Zn2SnSiN4 in I-4, p-type carriers
functional: HSE06 with spin–orbit coupling
600 K Seebeck coefficient when doped to 1e+18 carriers per cubic centimeter: 810 uV/K
600 K Seebeck coefficient when doped to 1e+19 carriers per cubic centimeter: 612 uV/K
600 K Seebeck coefficient when doped to 1e+20 carriers per cubic centimeter: 415 uV/K
600 K Seebeck coefficient when doped to 1e+21 carriers per cubic centimeter: 228 uV/K

CdAlSbTe in R3m, p-type carriers
functional: r2SCAN with spin–orbit coupling
600 K Seebeck coefficient when doped to 1e+18 carriers per cubic centimeter: 510 uV/K
600 K Seebeck coefficient when doped to 1e+19 carriers per cubic centimeter: 320 uV/K
600 K Seebeck coefficient when doped to 1e+20 carriers per cubic centimeter: 166 uV/K
600 K Seebeck coefficient when doped to 1e+21 carriers per cubic centimeter: 59 uV/K

Ag2CdSnSeS3 in Cm, electrons as charge carriers
functional: HSE06 with spin–orbit coupling
600 K Seebeck coefficient when doped to 1e+18 carriers per cubic centimeter: -348 uV/K
600 K Seebeck coefficient when doped to 1e+19 carriers per cubic centimeter: -166 uV/K
600 K Seebeck coefficient when doped to 1e+20 carriers per cubic centimeter: -54 uV/K

SrZn2WN4 in I-42m, p-type carriers
functional: HSE06 with spin–orbit coupling
600 K Seebeck coefficient when doped to 1e+18 carriers per cubic centimeter: 736 uV/K
600 K Seebeck coefficient when doped to 1e+19 carriers per cubic centimeter: 539 uV/K
600 K Seebeck coefficient when doped to 1e+20 carriers per cubic centimeter: 346 uV/K
600 K Seebeck coefficient when doped to 1e+21 carriers per cubic centimeter: 186 uV/K

MgSiAsP in Cc, holes
functional: r2SCAN with spin–orbit coupling
600 K Seebeck coefficient when doped to 1e+18 carriers per cubic centimeter: 629 uV/K
600 K Seebeck coefficient when doped to 1e+19 carriers per cubic centimeter: 436 uV/K
600 K Seebeck coefficient when doped to 1e+20 carriers per cubic centimeter: 272 uV/K
600 K Seebeck coefficient when doped to 1e+21 carriers per cubic centimeter: 139 uV/K

copper zinc silicon selenide in I-4, electrons as charge carriers
functional: HSE06 with spin–orbit coupling
600 K Seebeck coefficient when doped to 1e+18 carriers per cubic centimeter: -348 uV/K
600 K Seebeck coefficient when doped to 1e+19 carriers per cubic centimeter: -168 uV/K
600 K Seebeck coefficient when doped to 1e+20 carriers per cubic centimeter: -79 uV/K

SrCa5S6 in C2/m, electrons
functional: r2SCAN with spin–orbit coupling
600 K Seebeck coefficient when doped to 1e+18 carriers per cubic centimeter: -592 uV/K
600 K Seebeck coefficient when doped to 1e+19 carriers per cubic centimeter: -395 uV/K
600 K Seebeck coefficient when doped to 1e+20 carriers per cubic centimeter: -205 uV/K
600 K Seebeck coefficient when doped to 1e+21 carriers per cubic centimeter: -59 uV/K

TiSnS3 in Pnma, electrons as charge carriers
functional: r2SCAN with spin–orbit coupling
remark: The undoped crystal's own electrons and holes change the coefficient by 10 μV/K or more up to 10¹⁹ per cm³ at 600 K and up to 10²⁰ at 900 K, and the second set's often at heavier doping and lower temperature too. Those values, of which some even have their sign reversed, hang on the gap, and on giving electrons and holes the same relaxation time. r2SCAN usually makes a gap too narrow. HSE06 gives these bands a gap of 0.82 eV
600 K Seebeck coefficient when doped to 1e+18 carriers per cubic centimeter: 34 uV/K
600 K Seebeck coefficient when doped to 1e+19 carriers per cubic centimeter: -313 uV/K
600 K Seebeck coefficient when doped to 1e+20 carriers per cubic centimeter: -298 uV/K
600 K Seebeck coefficient when doped to 1e+21 carriers per cubic centimeter: -130 uV/K